Computed values

[r2SCAN with HSE06 band edges] trigonal CaCu2S2 in P-3m1, point defect N_S, at the defect's most favorable μ limit: defect formation energy at the valence band maximum (q = 0) = 3.77 eV, defect formation energy at the valence band maximum (q = -1) = 3.83 eV